First-principles data

Crystal	Symmetry	Method	Result
calcium lanthanum sulphide	Pnma	r2SCAN+rVV10	zz component of the Ca electric-field-gradient tensor in its principal axis system 1.16 ×10²¹ V/m²; asymmetry parameter of the electric field gradient at Ca 0.64; magnitude of the Ca quadrupole coupling constant 1.14 MHz; highest NQR transition frequency for Ca 0.235 MHz
KLaI4	P2/m	r2SCAN+rVV10	zz component of the K electric-field-gradient tensor in its principal axis system 1.23 ×10²¹ V/m²; asymmetry parameter of the electric field gradient at K 0.39; magnitude of the K quadrupole coupling constant 1.79 MHz; highest NQR transition frequency for K 0.915 MHz; zz component of the La electric-field-gradient tensor in its principal axis system -8.84 ×10²¹ V/m²; asymmetry parameter of the electric field gradient at La 0.52